[r²SCAN] dibarium germanate (space group Pnma, orthorhombic): modulus of rigidity (G) = 24.3 GPa, elastic modulus (E) = 64.6 GPa, Poisson's ratio (μ) = 0.33, density ρ = 4.95 g/cm3, bulk modulus of elasticity = 61.9 GPa, universal anisotropy index A^U = 0.82; vs experiment: density 5.71 g/cm³ (orthorhombic)
[r2SCAN+rVV10 with HSE06 band edges] Mg(NH3)2Cl2 (space group C2/m), O on Cl's site, in equilibrium with the phases into which the crystal would decompose (remark: The perfect crystal gains by a distortion that a defect or a carrier set off in another calculation, so it is probably unstable at 0 K, and these numbers are for the undistorted form): defect formation energy at mid-gap = 2.82 eV
[r2SCAN+U] cordylite (NaBaCe2(CO3)4F): pressure derivative of the band gap = -6.4 meV/GPa, computed band gap volume deformation potential = 0.53 eV, computed derivative of the smallest direct gap with respect to ln V = 0.53 eV, slope of ln(magnetic moment) vs. ln(volume) = 0.03, bulk modulus of elasticity = 82.2 GPa
[HSE] NbPd2Al (space group P4/mmm, tetragonal), external pressure of 8 GPa: minimum optical phonon frequency ω_min at the Γ point (imaginary modes negative) = 123.9 cm^-1
[r²SCAN] Dy3SnC (space group Pm-3m, cubic), (111) face, terminated by C over Dy3Sn: E_vac − E_F = 4.15 eV
[r²SCAN] hexagonal InGaO3 (space group P63/mmc, hexagonal), uniaxial ε_[11-20] = -2.25%, ε_⊥ = 0 (remark: without LO-TO splitting): highest-frequency Γ mode without LO–TO splitting = 690 cm^-1
[r²SCAN] Pb2EuSbO6 (space group R-3, rhombohedral): electron effective mass m* = 6.60 mₑ
[r2SCAN with HSE06 band edges] silver gallium germanium sulfide (space group I-4, tetragonal), sulfur monovacancy (V_S): full width at half maximum of the emission band at 300 K for electron capture at charge +2 = 0.44 eV
[r²SCAN] Mg2Hg (space group Pnma, orthorhombic): Hg 5d partial density of states at the Fermi level per eV per Hg atom = 0.011
[r2SCAN+rVV10] phosphorus(III) iodide (space group P-31m, trigonal): effective mass of holes in the a–b plane = 0.97 mₑ, effective mass of holes in the c direction = 1.6 mₑ
[r2SCAN+rVV10] CdSnGeBr6 (space group P-31c, trigonal): energy above the convex hull = 43 meV atom⁻¹, cohesive energy (E_coh) = 2.74 eV atom⁻¹, density ρ = 4.70 g/cm3, SOC-corrected formation energy = -0.764 eV atom⁻¹
[r²SCAN] Ti5ON4 (space group Immm, orthorhombic): compression modulus = 280 GPa
[r²SCAN] Y3Ni4Al2 (space group C2/m, monoclinic): interband contribution to ε_2 at 3 eV = 10, interband contribution to ε_2 at 5 eV = 5.7
[r2SCAN+rVV10] P-6m2 MoC(10-10) grown on R-3m Ge4As2Te7(0001) (remark: this method failed a lab check: work of separation): interface separation energy = 0.72 J m⁻²
[r2SCAN+rVV10] Ca5SnSe6 (space group C2/m, monoclinic): bulk modulus divided by modulus of rigidity = 1.57, longitudinal sound velocity = 4.87 km s⁻¹, shear wave velocity = 2.86 km s⁻¹, average speed of sound = 3.17 km s⁻¹, Debye temperature θ_D = 318 K, minimum lattice thermal conductivity κ_min = 0.67 W/(m K)
[HSE] AgZnPS2O2 (space group C2, monoclinic): computed direct band gap = 4.218 eV, harmonic mean of the directional hole effective masses = 0.950 mₑ